DFT results

According to r2SCAN, Zn2TaN3 (space group Cmc21) has a cohesive energy per atom with spin-orbit coupling (SOC) of 4.82 eV atom⁻¹.

At the r2SCAN level, monoclinic KYW2O8 shows a cohesive energy per atom with spin-orbit coupling (SOC) of 6.34 eV atom⁻¹.

At the r2SCAN level, Mg2IrH5 (space group I4mm) shows a cohesive energy per atom with spin-orbit coupling (SOC) of 3.11 eV atom⁻¹.

At the r²SCAN+rVV10 level, O2 Pt1 Rb4 (space group R-3m) shows a cohesive energy per atom with spin-orbit coupling (SOC) of 3.00 eV atom⁻¹.

According to r2SCAN, K3Ca2OsO6 (space group C2/m) has a cohesive energy per atom with spin-orbit coupling (SOC) of 4.73 eV atom⁻¹.